Computed values

* Ni$_5$Ti (F$\bar{4}$3m): EAM (force field) unit-cell volume 292.6 Å³, number of formula units Z 4